{"formula": "DyCoSn", "sg": "Pnma", "xc": "r²SCAN", "elastic shear modulus [GPa]": 50, "E [GPa]": 124}
{"formula": "Y2PdPtAl4", "sg": "Amm2", "xc": "r²SCAN", "Drude plasma frequency [eV]": 3.89, "root-mean-square Fermi velocity [×10⁵ m/s]": 5.62, "product of resistivity and mean free path [×10⁻¹⁶ Ω m²]": 19.4, "min. plasma freq. [eV]": 2.83, "largest principal plasma frequency [eV]": 4.89, "best-axis ρλ [×10⁻¹⁶ Ω m²]": 12.5}
{"formula": "BiInO4", "sg": "P2/c", "case": "conduction-band electrons", "xc": "r2SCAN + SOC", "remark": "The undoped crystal's own electrons and holes change the coefficient by 10 μV/K or more up to 10¹⁹ per cm³ at 600 K and up to 10¹⁹ at 900 K, and the second set's often at heavier doping and lower temperature too. Those values hang on the gap, and on giving electrons and holes the same relaxation time. r2SCAN usually makes a gap too narrow. HSE06 gives these bands a gap of 1.16 eV", "thermoelectric power at 600 K and a carrier density of 1e+18 cm⁻³ [μV K⁻¹]": -165, "thermoelectric power at 600 K and a carrier density of 1e+19 cm⁻³ [μV K⁻¹]": -140, "thermoelectric power at 600 K and a carrier density of 1e+20 cm⁻³ [μV K⁻¹]": -52}
{"formula": "Ba2Ir", "sg": "P63mc", "xc": "BEEF-vdW", "formation energy per atom [eV atom⁻¹]": -0.17}